Simulation summary

Pt5Cu4 [I4/mmm], (100) surface, 12.1 Å film by r²SCAN+SOC -> work function 4.9 eV
(001) monoclinic Ca$_{4}$Ni$_{2}$RuC$_{5}$ surface [C2], NM calculation by DFT (r2SCAN) -> work function 2.2 eV
(110) orthorhombic Sr$_{6}$Pt(CN$_{2}$)$_{2}$N$_{3}$ surface [P2$_{1}$2$_{1}$2], outermost layer Sr, subsurface N, Sr, N and 2 N by DFT (r2SCAN) -> work function 2.0 eV
(11-2) monoclinic Y$_{2}$C$_{2}$Te surface [C2/m] by r²SCAN+rVV10 -> work function 3.0 eV
Mg5Zn [P4/mmm], (110) surface, 11.2 Å film by DFT (r2SCAN) -> work function 3.7 eV
(100) orthorhombic ZrFe$_{4}$Si$_{2}$ surface [Pnnm], outermost layer half a plane of Zr, subsurface Fe by DFT (r2SCAN) -> work function 3.6 eV
Ti2GeSi [P21/m], (100) surface, ending in Ti over Ge by DFT (r2SCAN) -> work function 3.9 eV
YSn$_{3}$, (111)-cut slab, ~11 Å thick, outermost Sn replaced by Pb by DFT (r2SCAN) -> work function 3.7 eV
CaNi2Ge2 [I4/mmm], (101) surface, ending in half a plane of Ca over Ni by DFT (r2SCAN) -> work function 3.3 eV
Ca2N2I [C2/c], (010) surface, 4.1 Å film by DFT (PBEsol) -> work function 2.6 eV
SrAgCu, (11-20) film, about 11 Å thick by DFT (LDA) -> work function 3.5 eV
(010) monoclinic TiAu$_{9}$ surface [C2/m], 4.0 Å thin film by hybrid DFT (HSE06) -> work function 4.8 eV
(103) tetragonal Pt$_{4}$HgZn$_{3}$ surface [P4/mmm] by DFT (r2SCAN) -> work function 4.8 eV
(11-21) hexagonal Ti$_{6}$Si$_{2}$P surface [P-62m], outermost layer 2 Si, subsurface 2 Ti by DFT (r2SCAN) -> work function 4.4 eV
(001) orthorhombic BaPdAs$_{2}$ surface [Cmcm], outermost layer BaPdAs$_{2}$, subsurface BaPdAs$_{2}$ by DFT (r2SCAN) -> work function 3.4 eV
(112) monoclinic Nb$_{2}$CuSi$_{2}$ surface [C2/m] by r²SCAN+rVV10 -> work function 4.7 eV
(001) monoclinic Co$_{5}$Ni$_{2}$ surface [C2/m], outermost layer Co, subsurface Ni, Co, Co and Co by DFT (r2SCAN) -> work function 4.2 eV
MgZrSe2 [P63/mmc], (11-20) surface, 9.3 Å film by DFT (PBEsol) -> work function 3.5 eV
triclinic AgSb$_{2}$F$_{12}$ [P-1], 2D sheet, 2-layer by HSEsol+SOC -> work function 10.3 eV
(221) cubic Ti$_{6}$AlSb surface [Pm-3] by DFT (PBEsol) -> work function 3.8 eV
LuNiGe [Pnma], (210) surface, no spin by DFT (r2SCAN) -> work function 4.0 eV
(10-1) monoclinic Ho$_{6}$BeS$_{5}$ surface [C2/m] by DFT (r2SCAN) -> work function 2.8 eV
(0001) hexagonal Sc$_{3}$Zr$_{2}$Sb$_{3}$ surface [P6$_{3}$/mcm] by DFT (r2SCAN) -> work function 3.0 eV
(11-26) rhombohedral YAl$_{3}$Ge$_{3}$ surface [R-3] by DFT (r2SCAN) -> work function 3.5 eV